## hexagonal Sc4SnC2S (P-6m2)
DFT-r2SCAN results
mean Bader charge (Sc): 1.71 e
mean Bader charge (Sn): -1.05 e
mean Bader charge (C): -2.21 e
mean Bader charge (S): -1.39 e

## rhombohedral GaB4As3Sb2 (R3m)
PET-OMat-S (machine-learned potential) results
lowest optical phonon at the zone centre (negative if imaginary): 29.69 cm⁻¹

## tetragonal AgAlSiS4 (I-4), temperature: 300 K
DFT-r2SCAN results
frequency below which heat is carried in 100 nm grains (50%): 46 cm-1
frequency below which heat is carried in 100 nm grains (90%): 233 cm-1

## orthorhombic Na2HPO3·5H2O (Pmn21)
r2SCAN and r2SCAN+rVV10 results
static dielectric constant: 4.4

## ScNi2Al2Si (P6/mmm)
DFT-r2SCAN results
density: 4.81 g/cm³
energy above competing phases: 86 meV/atom
cohesive energy: 4.86 eV/atom
states at Fermi level: 0.41 per eV per atom

## 3R-molybdenum disulfide (R3m), applied [1-100]–[0001] shear of +3%
r2SCAN+D3(BJ) results
remark: doubtful
electron effective mass: 0.67 electron masses
experimental value: MoS2 (P63/mmc): electron mass = 0.85 m_e (approximate, electron-doped surface layer, density of order 1e13 cm-2, ARPES)

## rhombohedral RbAgPb2Br6 (R3)
r2SCAN+rVV10 results
energy above hull: 76 meV/atom
cohesive energy: 2.98 eV/atom
density: 5.15 g/cm³
formation energy with spin-orbit coupling: -1.013 eV/atom

## tetragonal Tb2Pd2Sn (P4/mbm)
DFT-r2SCAN results
electrons per atom (filled shells, Sn 5p): 2.9
band centre from the Fermi level (filled shells, Sn 5p): -2.61 eV

## ErVO4 (I41/a)
DFT-r2SCAN results
field gradient Vzz (V): 5.34 ×10²¹ V/m²
field gradient's asymmetry (V): 0.00
quadrupole coupling size (V): 6.72 MHz
highest NQR line (V): 1.44 MHz
field gradient Vzz (O): 3.14 ×10²¹ V/m²
field gradient's asymmetry (O): 0.56

## MgAu4Zn2Al (R-3m)
DFT-r2SCAN results
interband ε2 (3 eV): 5.9
interband ε2 (5 eV): 2.9

## hexagonal KSnAs (P63mc), temperature: 600 K
r2SCAN+rVV10 results
lattice thermal conductivity: 1.6 W/(m K)
isotopically pure lattice thermal conductivity: 1.6 W/(m K)
lattice thermal conductivity in 100 nm grains: 1.3 W/(m K)
lattice thermal diffusivity: 1.2 mm²/s
isochoric heat capacity: 1.32 MJ/(m³ K)
heat capacity weighted anharmonic linewidth percent of frequency: 3.7

## orthorhombic ordered CdTe0.75Se0.25 (Pmm2)
HSE06 with spin-orbit coupling where it matters, over all directions results
electron effective mass: 0.11 electron masses